Crystal  Symmetry  System  Method  Longest C–neighbour distance in the first coordination sphere [Å]
C7H8N4Te  P2_1  (010) in-plane biaxial strain of -1%  HSE06+D3  1.416
C40H24S2  P-1  -  rVV10  1.491
C14H16Cl2N2O6  P-1  -  r2SCAN+D3(BJ)  1.515